DFT results

With r2SCAN0, we obtain for LiIn3Sb2Te2 (P-4m2) a theoretical smallest valence-to-conduction band gap at the same k-point of 1.753 eV.

With r2SCAN, we obtain for BaAu9Zn3 (C2/m) a barium electric field gradient (Vzz) of 0.73 ×10²¹ V/m², a barium electric field gradient (EFG) asymmetry parameter of 0.76, a magnitude of the Ba quadrupole coupling constant of 4.19 MHz and a highest Ba NQR frequency of 2.29 MHz.

When Bi2ZnB2O7 (phase not stated) is measured, the band gap is 3.03 eV. Calculations on Bi2ZnB2O7 (Pba2) with HSE06, corrected for spin-orbit coupling yield a theoretical energy band gap of 3.47 eV.

Calculations on TaNiAs2 (P-3m1) with r2SCAN yield a density of electronic states at εF of 0.49 per eV per atom.

Calculations on AgCd2AlSe4 (I-42m) with r2SCAN+rVV10 yield an effective mass of electrons of 0.14 m_0.

With vdW-DF-cx, we obtain for Rb substituting for Ba in NiAs-type BaO (P63/mmc) (1 in 18) (remark: doubtful: it includes the strain energy of another functional's geometry) an energy of substitution of 3.64 eV.

With r2SCAN, we obtain for BaSrPtO4 (I4mm) a Pugh's ratio B/G of 1.98, a speed of sound (longitudinal) of 5.27 km/s, a transverse elastic wave velocity vt of 2.90 km/s, a mean sound speed of 3.23 km/s, a characteristic Debye temperature Θ of 391 K and a κL,min of 1.0 W m-1 K-1.

Calculations on Sc8C2O (C2/m) with r2SCAN yield a minimum Sc–C interatomic distance of 2.21 Å and a minimum Sc–O interatomic distance of 2.22 Å.

With r2SCAN, we obtain for MgTe (R-3m) a shear modulus of 27 GPa and a modulus of elasticity of 68 GPa.

Calculations on a random alloy of Al0.754Ga0.246P (F-43m) with HSE06 yield a theoretical band gap with SOC of 2.26 eV and a theoretical band gap bowing parameter of 0.06 eV.

Calculations on NbV4Fe5 (P4/mmm) with r2SCAN yield a saturation magnetisation μ_0M_s of 0.43 T and a spin polarization P at the Fermi energy of 20 %.

Calculations on NaSr2LaTi4O12 (P-42m) with r2SCAN+SOC yield a valence-band spin-splitting energy of 0.00 meV and a conduction-band spin splitting of 0.00 meV.

With r2SCAN+rVV10, we obtain for Pnna SnWO4(010) on P63/mmc WSe2(0001) a work of separation of 0.20 J/m^2, a shortest distance across the interface of 3.54 Å and an interface dipole barrier of 0.08 eV.

Calculations on YHAt2 (P63/mmc) with r2SCAN shifted to the HSE06 gap+SOC yield a static refractive index n(0) of 2.54, an electronic contribution to the dielectric constant of 6.47, a refractive index n (λ = 589 nm) of 2.78, a Δn (long-wavelength limit) of 0.009, a Δn(589 nm) of 0.031 and a threshold energy for direct absorption of 1 per micrometer of 2.81 eV.

With r2SCAN+U, we obtain for MnPO4 (Pnma) a total magnetic moment per atom of 0.67 μ_B/atom.

With HSE06+SOC, we obtain for Cd2Sn2Sb3As (C2) an intrinsic Seebeck coefficient along the least conductive principal axis at 300 K of -104 uV/K, an intrinsic Seebeck coefficient along the least conductive principal axis at 600 K of -83 uV/K and an intrinsic Seebeck coefficient along the least conductive principal axis at 900 K of -78 uV/K.

Calculations on Ta(Pt) in PtTe (R-3m) (1 out of 14) with optB88-vdW (remark: doubtful: it includes the strain energy of another functional's geometry) yield an energy of substitution of -0.29 eV.

Calculations on ordered Mg0.75Hg0.25Se (P-43m) (gap: HSE06, wavelength: 589, thickness: 500) with r2SCAN+rVV10 with independent particles and HSE06's gap, where absorption reaches 1 per μm yield an optical absorption edge taken at α = 1 μm⁻¹ of 2.35 eV.

With r2SCAN+rVV10, we obtain for KLiHg2Cl6 (R-3) a potassium electric field gradient (Vzz) of -1.15 ×10²¹ V/m², a potassium electric field gradient (EFG) asymmetry parameter of 0.00, a magnitude of the K quadrupole coupling constant of 1.68 MHz, a highest K NQR frequency of 0.841 MHz, a lithium electric field gradient (Vzz) of -0.01 ×10²¹ V/m² and a lithium electric field gradient (EFG) asymmetry parameter of 0.00.

Calculations on C42H30N2O2 (P-1) with r2SCAN+rVV10 yield a N 2p electron count per atom (filled states) of 3.2 and an occupied N 2p band centre relative to the VBM of -4.59 eV.

Calculations on Sc5Rh6Sn (Cmmm) with r2SCAN yield a ħω_p of 3.47 eV, an RMS Fermi velocity of 4.50 ×10⁵ m/s, a ρ0λ product of 19.9 ×10⁻¹⁶ Ω m², a minimum unscreened plasma frequency of 3.00 eV, a largest principal plasma frequency of 3.75 eV and a product of resistivity and electron mean free path along the most favourable axis of 16.3 ×10⁻¹⁶ Ω m².

With PBEsol, we obtain for CdZn3Se3Te (R3m) an a-axis length of 8.291 Å, a unit-cell parameter c of 10.11 Å, a theoretical density of 5.571 g/cc and a mean nearest-neighbour distance of 2.501 Å.

With PBE0, we obtain for F on O's site next to Fe on Ga's site in β-Ga2O3 (C2/m) a trap level Et − Ev (+2/+1) of 0.70 eV and a trap level Et − Ev (+1/0) of 3.43 eV.

With r2SCAN, we obtain for Nd4Cu2O7 (C2/m) (at 300 K) a κL,a of 1.8 W m-1 K-1, a κ_lat (b axis) of 4.2 W m-1 K-1 and a c-axis lattice thermal conductivity of 3.1 W m-1 K-1.

With HSE06, we obtain for Al4TeSe5 (C2) a theoretical energy band gap of 1.67 eV.

With r2SCAN+rVV10, we obtain for BaIn4Se7 (Pmn2_1) a me*[100] of 0.16 m_0, an electron effective mass along b of 0.22 m_0 and an electron effective mass along c of 0.27 m_0.

Calculations on HoCoB5O10 (P21/c) with HSE06 (remark: 4f moments left out) yield a maximum magnitude of the atomic-sphere moment μ(Co) of 2.63 Bohr magnetons.

Calculations on the (100) surface of V2MoFe (Fm-3m) (ending in MoFe over 2 V) with r2SCAN yield an E_vac − EF of 3.67 eV.

Calculations on ordered RbZnAs0.5P0.5 (P-3m1) (superlattice with 2/2 periodicity) with HSE06 yield a V/N of 27.8 Å3/atom.

With r2SCAN+rVV10, we obtain for a-Sn–Ga–Zn–O (20.8 at.% Sn, 12.1 at.% Ga, 3.7 at.% Zn and 63.4 at.% O) (remark: a learned potential made the glass) a harmonic phonon specific heat at 100 K of 0.169 J g⁻¹ K⁻¹, a harmonic phonon specific heat at 150 K of 0.255 J g⁻¹ K⁻¹, a harmonic phonon specific heat at 200 K of 0.322 J g⁻¹ K⁻¹, a harmonic phonon specific heat at 250 K of 0.373 J g⁻¹ K⁻¹, a harmonic phonon specific heat at 300 K of 0.410 J g⁻¹ K⁻¹ and a harmonic phonon specific heat at 400 K of 0.458 J g⁻¹ K⁻¹.

With r2SCAN, we obtain for the (001) surface of ZrFeP (Pnma) (ending in Fe over P) a local moment on the iron atoms nearest the surface of 2.80 Bohr magnetons.

Calculations on a film of Al(001) on MgTiO3(10−14) (ilmenite structure) with r2SCAN+rVV10 with HSE06 band edges yield an n-type barrier height of 0.77 eV.